Calculated properties

Mn₂O(PO₄) in Pnma, #62 was studied in r2SCAN+U, where its average Bader charge of Mn equals 1.74 e, its average Bader charge of P equals 3.89 e and its average Bader charge of O equals -1.47 e.
Holes in MgCd2Se2S in Cmc21 was studied in r2SCAN + SOC, where its peak thermoelectric power factor per relaxation time at 300 K equals 7.0 ×10¹⁰ W/(m K² s), its peak thermoelectric power factor per relaxation time at 600 K equals 19 ×10¹⁰ W/(m K² s) and its peak thermoelectric power factor per relaxation time at 900 K equals 32 ×10¹⁰ W/(m K² s).
chekhovichite (Bi₂Te₂O₅(TeO₃)₂) was studied in r2SCAN shifted to the HSE06 gap, where its refractive index (589 nm, 15° from c) equals 2.24, its nb(589 nm) equals 2.32 and its refractive index at 589 nm for light polarized at 30° to a equals 2.33. As measured, Bi2Te2O5(TeO3)2 (chekhovichite, P21) has a refractive index of 2.5 (at 589 nm, middle principal value).
Within r2SCAN, a (111)-oriented surface of MgZrBi in P4/nmm, #129 is found to have a surface energy γ of 0.53 J m⁻².
Within r2SCAN+rVV10 shifted to the HSE06 gap, C₃₀H₂₂ in P1̄, #2 is found to have a lowest photon energy with direct absorption coefficient α_dir ≥ 1 μm⁻¹ of 3.90 eV, a calculated optical absorption onset relative to Eg of 0.08 eV, a lowest photon energy with direct absorption coefficient α_dir ≥ 10 μm⁻¹ of 3.90 eV, a linear absorption coefficient (direct transitions, 589 nm) of 0.00 per μm and an ideal solar cell efficiency for a 0.5 μm thick absorber with direct absorption only of 0.1 %.
Within r2SCAN+rVV10 with HSE06 band edges, a vacancy on the Te sublattice in Sb₂Te₂S in R3̄m, #166 (under the most favorable growth conditions for the defect) (remark: further charges may be stable) is found to have a ΔHf (EF = E_VBM + Eg/2) of 1.24 eV.
La₄AsP₂S in Imma, #74 was studied in r2SCAN+rVV10, where its E_f equals -2.03 eV atom⁻¹.
Y₅NiPb₃ in P6₃/mcm, #193 was studied in r2SCAN, where its bulk modulus equals 63 GPa.
Within r2SCAN, LiMgRh8Zn2Ga4 in I4/mmm is found to have a mean atomic volume of 13.4 Å3/atom.
RbPtH₂ in Cmcm, #63 was studied in r2SCAN, where its mean atomic volume equals 20.2 Å3/atom.
Within r2SCAN+rVV10, Tl₂TcBr₂F₄ in C2/m, #12 is found to have a mean atomic volume of 21.0 Å3/atom.
Ge–As–Te–Se glass (14 at.% Ge, 17 at.% As, 12 at.% Te and 57 at.% Se) was studied in r2SCAN+rVV10 (remark: a learned potential made the glass), where its electronic dielectric constant equals 8.33 and its relative permittivity εr (static) equals 12.7.
Within r2SCAN+rVV10, a Mo₃Ge(100)/Mo₃Si(100) junction is found to have a work of separation (WoS) of 6.23 J m⁻², a shortest nearest-neighbor distance across the interface of 2.42 Å and a contact potential of -0.645 eV.
Within r2SCAN, a (110)-oriented surface of LaBiAl₂O₆ in Imm2, #44 (terminated by Bi₀.₅O₁.₅ (out of BiO₂), with Al beneath) is found to have an outward shift δz of outer Bi atoms with respect to mid-slab of 0.13 Å.
In₅Ga₃Te₈ in Pm, #6 ((001) biaxial strain, ε = +0.5%) was studied in PBEsol, where its largest Te–ligand distance in the first coordination shell equals 3.443 Å and its strain perpendicular to the (001) plane equals -0.141 %.
HgGa₄As₄S in R3m, #160 was studied in r2SCAN+rVV10, where its Wulff shape flatness equals 1.
Ca2ScCrO6 in P21/c was studied in r2SCAN+U, where its average Bader charge of Ca equals 1.60 e, its average Bader charge of Sc equals 2.06 e, its average Bader charge of Cr equals 2.23 e and its average Bader charge of O equals -1.25 e.
ZnHfN₂ in P3m1, #156 (under 15 GPa) was studied in GW (G0W0 from r2SCAN), where its calculated Eg^dir equals 4.011 eV.
Sc₂RuZnC in P4/mmm, #123 was studied in r2SCAN, where its resistivity–mean free path product along the worst axis equals 24.4 ×10⁻¹⁶ Ω m².
Ba₃Au₂Sn₇ in Cmmm, #65 was studied in r2SCAN, where its Ba 5d projected DOS at the Fermi level (states/eV per Ba atom) equals 0.40, its Au 5d projected DOS at the Fermi level (states/eV per Au atom) equals 0.096, its Sn 5s projected DOS at the Fermi level (states/eV per Sn atom) equals 0.063 and its Sn 5p projected DOS at the Fermi level (states/eV per Sn atom) equals 0.42.
VGeO₄ in I4̄, #82 (ε_[001] = -1%, uniaxial) was studied in LDA, where its DOS within ~0.2 eV of EF equals 0.559 states/eV per atom, its spin polarization P close to the Fermi level equals 99.70 % and its largest local spin magnetic moment μ_spin equals 0.875 μB.
Within r2SCAN+rVV10, Cs₂TlBi₂ in C2/c, #15 is found to have a mean Bader basin volume V_Bader of Cs of 42.4 Å3, a mean Bader basin volume V_Bader of Tl of 38.1 Å3 and a mean Bader basin volume V_Bader of Bi of 49.1 Å3.
Mg₃Ni₃Al₂ in P4/mmm, #123 was studied in r2SCAN, where its surface energy γ of the lowest-energy face in its most stable termination equals 0.80 J m⁻² and its WF of the most easily formed facet in its most stable termination equals 3.64 eV.
Within r2SCAN, LiAgAl₂Te₄ in I4̄, #82 is found to have a calculated band gap of 2.37 eV.
Mg₄Ag₃Sn in R3̄m, #166 was studied in r2SCAN, where its absorptive part of the interband relative permittivity at 3 eV equals 6.4 and its absorptive part of the interband relative permittivity at 5 eV equals 2.3.
Within r2SCAN+rVV10, ZrTiSe₄ in P2/m, #10 is found to have a magnetic moment per atom of 0.00 μB per atom.
The (101) surface of SrGaAlS4 in P4/nbm (9.2 Å film) was studied in HSE06, where its calculated band gap equals 3.58 eV.
Within r2SCAN+rVV10, Pm-3m YPt3(100) on P4/mmm Sr2Nb5O9(001) is found to have a work of separation (WoS) of 2.55 J m⁻², a shortest nearest-neighbor distance across the interface of 2.57 Å and a contact potential of 1.02 eV.
Within r2SCAN, Sc₂SiO₄(CO₃) in P1̄, #2 is found to have an ε∞ of 3.74, a phonon contribution to the static permittivity of 9.18, an optical refractive index of 1.93, a birefringence magnitude of 0.102, a R (below Eg) of 0.101 and an αel of 12.7 Å³ per formula unit.
Holes in HfSnO3 in R-3 was studied in r2SCAN + SOC, where its S at carrier concentration 1e+18 cm⁻³ and T = 900 K equals 567 uV/K, its S at carrier concentration 1e+19 cm⁻³ and T = 900 K equals 370 uV/K, its S at carrier concentration 1e+20 cm⁻³ and T = 900 K equals 184 uV/K and its S at carrier concentration 1e+21 cm⁻³ and T = 900 K equals 54 uV/K.
Within r2SCAN, DyAgSe2 in I41md is found to have an electric field gradient Vzz at Ag of 3.82 ×10²¹ V/m² and an EFG asymmetry parameter η at the Ag site of 0.36.
Within HSE06 + SOC, electrons in Ag2CdGeS4 in I-42m is found to have a S at carrier concentration 1e+18 cm⁻³ and T = 900 K of -427 uV/K, a S at carrier concentration 1e+19 cm⁻³ and T = 900 K of -236 uV/K and a S at carrier concentration 1e+20 cm⁻³ and T = 900 K of -88 uV/K.